Computed values

formula & space group & method & vibrational contribution to the entropy at 50 K [J/(mol K)] & vibrational contribution to the entropy at 100 K [J/(mol K)] & vibrational contribution to the entropy at 200 K [J/(mol K)] & vibrational contribution to the entropy at 298 K [J/(mol K)] & vibrational contribution to the entropy at 600 K [J/(mol K)] & vibrational contribution to the entropy at 1000 K [J/(mol K)] \\
\hline
Ga2TeSe2 & No. 9 & r2SCAN+rVV10 & 31.0 & 77.0 & 146.5 & 192.5 & 277.0 & 340.5 \\